Compound & Symmetry & Theory & Highest AO figure of merit for longitudinal acoustic waves [10⁻¹⁵ s³/kg] & Highest value of the Brillouin figure n⁷p²/(ρv) [10⁻⁹ m² s/kg] & Pressure coefficient of the mean refractive index [10⁻³ per GPa] & max. stress optical coefficient (SOC) [per TPa] \\
\hline
ordered AgCd$_{0.5}$Zn$_{1.5}$GaS$_{4}$ & P1 & r2SCAN+rVV10 & 3.46 & 157 & 1.74 & 25.4 \\
BaHI & P4/nmm & r2SCAN+rVV10 & 33.85 & 339 & 25.37 & 9.67 \\